HSE06 hybrid DFT run on MgBeSn2As4 in I-4 finished: least vertical distance from the electrons' band to the next, near its edge, in HSE06, up to 5 eV = 0.39 eV
HSE06 hybrid DFT run on tetragonal GaAgS2, carriers: electrons finished: least vertical distance from the electrons' band to the next, near its edge, in HSE06, up to 5 eV = 1.38 eV